Computed values

| formula | space group | case | experiment | theory | remark | result |
|---|---|---|---|---|---|---|
| SnTi3Ca4Si4O20 | P-1, triclinic | - | - | HSE06 hybrid DFT | - | theoretical band gap with spin-orbit coupling 4.95 eV |
| Ca3La2Ir2 | C2/m | - | - | r2SCAN meta-GGA | - | bulk modulus 36 GPa |
| Ta4Sc2C3P3 | C2/c, monoclinic | - | - | r2SCAN meta-GGA | - | states at the Fermi level per eV per atom of its element (Sc 3d) 0.29; states at the Fermi level per eV per atom of its element (Ta 5d) 0.43; states at the Fermi level per eV per atom of its element (C 2p) 0.076; states at the Fermi level per eV per atom of its element (P 3p) 0.13 |
| ordered Mg0.5Hg0.5Se | Pmn2_1, orthorhombic | - | - | r²SCAN with spin–orbit coupling | The undoped crystal's own electrons and holes change the coefficient by 10 μV/K or more up to 10¹⁸ per cm³ at 900 K, and the second set's often at heavier doping and lower temperature too. Those values hang on the gap, and on giving electrons and holes the same relaxation time. r2SCAN usually makes a gap too narrow. HSE06 gives these bands a gap of 1.31 eV | undoped conductivity over relaxation time (a, 600 K) 0.0014 ×10¹⁸ per Ω m s; undoped conductivity over relaxation time (a, 900 K) 0.038 ×10¹⁸ per Ω m s; undoped conductivity over relaxation time (b, 600 K) 0.00074 ×10¹⁸ per Ω m s; undoped conductivity over relaxation time (b, 900 K) 0.022 ×10¹⁸ per Ω m s; undoped conductivity over relaxation time (c, 600 K) 0.00077 ×10¹⁸ per Ω m s; undoped conductivity over relaxation time (c, 900 K) 0.023 ×10¹⁸ per Ω m s |
| InGd3O6 | R-3, rhombohedral | - | - | DFT (PBEsol) | - | static dielectric constant 13.5 |
| InP(100) on top of SrO(100) | - | - | - | r²SCAN+rVV10 | - | work of separation 0.840 J/m²; shortest distance across 2.18 Å; interface dipole 2.26 eV |
| CoAs2Te2O10 | P-1, triclinic | - | - | r²SCAN+U | - | elastic constant (C11) 224 GPa; elastic constant (C12) 65.1 GPa; elastic constant (C13) 77.9 GPa; elastic constant (C22) 213 GPa; elastic constant (C23) 69.4 GPa; elastic constant (C33) 243 GPa |
| In9Ir2Sr | P6/mmm, hexagonal | - | - | r2SCAN meta-GGA | - | reflectance (450 nm) 60 %; reflectance (550 nm) 62 %; reflectance (633 nm) 62 %; reflectance (650 nm) 63 % |
| ZnNiMn | Imm2, orthorhombic | - | - | r2SCAN meta-GGA | - | log moment slope with log volume 0.49; hydrostatic bulk modulus 130 GPa |
| Bi2Se3 | P-3m1, trigonal | - | Bi2Se3 (trigonal, R-3m): electron mass 0.15 m_e (density-of-states) | r²SCAN+rVV10 | - | electron effective mass 0.19 m_e |
| PbS2 | Pnnm, orthorhombic | - | - | PET-OMat-S (machine-learned potential) | - | highest zone-centre vibration of the computed cell 469.9 cm⁻¹ |
| Zr4BN2 | Cmcm, orthorhombic | - | - | r2SCAN meta-GGA | - | shear modulus 118 GPa; Young's modulus 296 GPa; Poisson ratio 0.25; density 6.72 g/cm³; hydrostatic bulk modulus 199 GPa; universal anisotropy index 0.07 |
| SnTl2Rb2Br6 | C2/m, monoclinic | - | - | r²SCAN with spin–orbit coupling | - | valence spin splitting 0.00 meV; valence spin splitting coefficient α 0.00 eV Å; conduction spin splitting 0.00 meV; conduction spin splitting coefficient α 0.00 eV Å |
| SrF2 | P-62m | (10-10) surface | SrF2 (fluorite, Fm-3m): surface energy 0.26 J/m² (controlled cleavage) | r2SCAN meta-GGA | - | surface energy 0.71 J/m2 |
| black P | - | - | - | r²SCAN+rVV10 | - | mean on site force constant (P) 193 N/m |
| CsRb(BH4)2 | R-3m | - | - | r2SCAN meta-GGA | - | quadrupole coupling size (Rb) 6.89 MHz; highest NQR line (Rb) 3.44 MHz; field gradient Vzz (B) 0.098 ×10²¹ V/m²; field gradient's asymmetry (B) 0.00; quadrupole coupling size (B) 0.096 MHz; highest NQR line (B) 0.048 MHz |